Simulation summary

Calculations on Hf1 N2 Ti1(11-20) surface in R-3m (7.7 Å film) with HSE yield a DOS near E$_{F}$ (about ±0.2 eV) of 0.355 states/eV per atom. Calculations on the Ce 3d core level of CeHf3O8 in P1 (reference: α-cerium, in space group 225) with r²SCAN yield an initial-state shift of 0.26 eV. With r²SCAN, we obtain for Mg2BeB3CN in P3m1 (spin-orbit: if heavy) an electrical resistivity of a square nanowire 8 nm wide at 300 K (r2SCAN, with any SOC correction) of 49.0 μΩ cm. With GGA-PBEsol, we obtain for Al9 Cu1 Ru2 in P-3m1 a wavenumber of the lowest-lying optical phonon at the Brillouin zone centre (negative if imaginary) of 97.52 cm⁻¹, an e-ph resistivity at 300 K (I ∥ ab) of 20.65 μΩ cm, a phonon-limited resistivity along the c axis at 300 K of 35.12 μΩ cm, an electron-phonon coupling strength λ of 0.392 and an electronic MFP λ$_{e}$ (T = 300 K) of 7.700 nm. Calculations on CoP3O9 in Pccn with r2SCAN+U yield a highest spin moment in any atom-centred sphere of 3.09 μ_B, an average spin splitting within 1 eV below the valence band maximum of 0.013 eV, a mean spin-splitting energy over the first 1 eV of the unoccupied bands of 0.002 eV and an energy of the lowest competing magnetic order relative to the lowest altermagnetic order of -0.1 meV per magnetic atom. Calculations on Ag3 Br8 In1 in C2/m with r2SCAN+rVV10 yield a calculated E$_{g}$ (monolayer) of 0.00 eV and a calculated monolayer band gap in one spin channel of 2.36 eV. Calculations on zincblende MgTe with GGA-PBEsol yield a mean κ$_{lat}$ (T = 300 K) of 11.04 W m-1 K-1 and an average κ$_{L}$ at 300 K (isotopically pure) of 11.39 W m-1 K-1. Calculations on C1 Ge1 Si5 Sn1 in Pmm2 (+6.75% shear strain between [001] and [010]) with GFN1-xTB (tight binding) yield a calculated band gap of 0.00 eV. Calculations on F5 K1 Zr1 in Immm (-1.5% biaxial strain in the (001) plane) with LDA yield a strain energy E$_{s}$ of 3.950 meV/atom and an average in-plane normal stress (+ tensile, − compressive) of -2.400 GPa. With r2SCAN+rVV10 with HSE06 band edges, we obtain for the cubic Cu(100)/cubic NiO(100) interface (remark: this method failed a lab check: a barrier's change between two metals on one substrate) an n-type Schottky barrier of 2.60 eV and a p-type Schottky barrier of 2.03 eV. Calculations on K2PdS8O26 in P-1 with r²SCAN yield an electron effective mass along b of 43 m0. With HSE, we obtain for Ba1 Cu1 Ni1 Si1 in P-6m2 a calculated band gap of 0.00 eV. With r2SCAN, calibrated, we obtain for K2FeO4 in Pnma a ⁵⁷Fe isomer shift of -1.03 mm/s. Calculations on Mn3 Pd5 Sn2 in R-3m with r²SCAN yield a crystallographic density D$_{x}$ of 9.66 g/cm^3, a formation energy with respect to competing phases of 17 meV/atom, an E$_{coh}$ of 4.19 eV atom⁻¹ and a density of states at the Fermi level of 0.41 per eV per atom. With r2SCAN+rVV10 with HSE06 band edges, we obtain for Se on the Cd site (Se$_\text{Cd}$) in Cd4 Se3 Te1 in P-43m (remark: further charges may be stable) a trap level E$_{t}$ − E$_{v}$ (2+/+) of 0.08 eV, a trap depth E$_{c}$ − E$_{t}$ (2+/+) of 1.32 eV, a trap level E$_{t}$ − E$_{v}$ (+/0) of 0.32 eV, a trap depth E$_{c}$ − E$_{t}$ (+/0) of 1.08 eV, a trap level E$_{t}$ − E$_{v}$ (0/2-) of 1.37 eV and a trap depth E$_{c}$ − E$_{t}$ (0/2-) of 0.03 eV. Calculations on Ge3 Mn2 Pd1 Sc3 in Amm2 with r²SCAN yield an average Sc Bader charge of 1.55 e, an average Mn Bader charge of 0.29 e, an average Pd Bader charge of -0.93 e and an average Ge Bader charge of -1.44 e. Calculations on Cl4 K1 Na2 Tl1 in P2/m with r2SCAN+rVV10 yield an effective mass of holes at 12° to the ab-plane normal of 0.67 m0, a m$_{h}$* along b of 4.4 m0 and a hole band mass in a direction inclined at 12° to [100] of 6.2 m0. With r2SCAN+SOC, we obtain for Ru2Al3 in I4/mmm a mean atomic volume of 13.5 A^3/atom. With r2SCAN+rVV10, we obtain for CrH$_{2}$C$_{4}$PO$_{4}$ in Cmce an rms displacement of Cr along the a axis at 298 K of 0.123 Å, an rms displacement of Cr along the b axis at 298 K of 0.133 Å, a root mean square atomic displacement (Cr, ∥ c, 298 K) of 0.132 Å, an rms displacement of H along the a axis at 298 K of 0.245 Å, an rms displacement of H along the b axis at 298 K of 0.203 Å and a root mean square atomic displacement (H, ∥ c, 298 K) of 0.231 Å. Calculations on Ca1 O5 Pt1 Si1 in C2/c with HSE yield a calculated band gap of 2.34 eV. With LDA, we obtain for Cu24Al7Sb in Pm-3m a bulk elastic modulus of 164 GPa. Calculations on Mg3 Ni2 Y3 in C2/m with r²SCAN yield an imaginary part of the interband dielectric function at 0.5 eV of 77, an imaginary part of the interband dielectric function at 0.75 eV of 45, an imaginary part of the interband dielectric function at 1 eV of 28, an imaginary part of the interband dielectric function at 1.25 eV of 21, an imaginary part of the interband dielectric function at 1.5 eV of 18 and an imaginary part of the interband dielectric function at 2 eV of 16. Calculations on the (102) surface of NdZnAsO in P4/nmm (ending in ZnO over As) with r²SCAN yield an out-of-plane displacement of outer zinc atoms (positive away from the slab centre) of -0.30 Å and an out-of-plane displacement of outer oxygen atoms (positive away from the slab centre) of -0.07 Å. With HSE, we obtain for O4 V1 Zn2 in Imma an optical dielectric constant of 4.68, a refractive index of 2.16, a birefringence Δn of 0.221, a sub-gap reflectivity R of 0.135 and an electronic polarizability of 9.72 Å³ per formula unit. With r²SCAN, we obtain for Hf4 N8 Sc2 Ta1 in I4/mmm a bulk elastic modulus of 238 GPa. Calculations on Bi3 Mn1 O7 in Pm with r2SCAN+U and HSE06 yield a total (electronic + ionic) dielectric constant of 29.1. With r²SCAN, we obtain for Cu1 Lu1 S1 Se1 in P3m1 a ΔE$_{f}$ of -1.46 eV atom⁻¹. With AM05, we obtain for Al6 Cu1 Ni2 Pt3 in Cmmm (-2.25% biaxial strain in the (001) plane, other dimensions held) a calculated band gap of 0.00 eV. Calculations on Sc4Zr3TaN8 in R-3m with r²SCAN yield an ε$_{1}$ at 633 nm of -7.3 and an Im(ε) at 633 nm of 1.9. With r²SCAN, we obtain for Ni1 Si2 Y1 in Cmcm an electrical resistivity of a square nanowire 8 nm wide at 300 K (r2SCAN, with any SOC correction) of 28.6 μΩ cm, an electron Drude lifetime τ$_{D}$ at T = 300 K from r2SCAN, with spin–orbit correction if any of 11.8 fs, a phonon-limited resistivity at 77 K from the Ziman formula (r2SCAN, including any spin-orbit correction) of 2.13 μΩ cm, a plasma frequency ω$_{p}$ (r²SCAN, with any spin-orbit correction) of 4.79 eV, a temperature coefficient of the phonon-limited resistivity at 300 K (r2SCAN, with any spin-orbit correction) of 0.388 % per K and a resistivity anisotropy ρ$_{max}$/ρ$_{min}$ (r2SCAN, with any spin-orbit correction) of 1.92. With r²SCAN, we obtain for Ag2 Ga1 Ge1 Sr1 in I4mm a Sr 4d partial density of states at the Fermi level per eV per Sr atom of 0.41, an Ag 4d partial density of states at the Fermi level per eV per Ag atom of 0.073, a Ga 4s partial density of states at the Fermi level per eV per Ga atom of 0.050, a Ga 4p partial density of states at the Fermi level per eV per Ga atom of 0.53, a Ge 4s partial density of states at the Fermi level per eV per Ge atom of 0.044 and a Ge 4p partial density of states at the Fermi level per eV per Ge atom of 0.48. Calculations on Al2 As3 In3 P2 in Imm2 with GGA-PBEsol yield a wavenumber of the lowest-lying optical phonon at the Brillouin zone centre (negative if imaginary) of 44.31 cm⁻¹.